Crystal, Space group, System, Theory, Result
GaSO5H, C2/c, -, r2SCAN shifted to the HSE06 gap, refractive index n (λ → ∞) 1.66; electronic part of the relative permittivity (εel) 2.74; 589 nm refractive index 1.67; birefringence Δn at long wavelengths 0.028; Δn at 589 nm 0.027; Abbe coefficient 79
Mg2Pd, Fd-3m, -, r2SCAN+rVV10, spin polarization P of the electric current (P < 0 for minority spin) 0.00 %; r.m.s. velocity on the Fermi surface 5.87 10⁵ m/s; minimum directional plasma frequency 4.32 eV; ρλ product 17.0 10⁻¹⁶ Ω m²; product of bulk resistivity and mean free path along the most favourable axis 17.0 10⁻¹⁶ Ω m²; ρλ along the worst axis 17.0 10⁻¹⁶ Ω m²
Ni2Ag2F7, Fd-3m, -, r2SCAN+U, m(Ag) 0.31 μ_B
Ba2VO9P2, C2/c, temp. 300 K, r2SCAN+U, κph ∥ a 1.2 W m⁻¹ K⁻¹; b-axis lattice thermal conductivity 0.80 W m⁻¹ K⁻¹; LTC along the c-axis 1.6 W m⁻¹ K⁻¹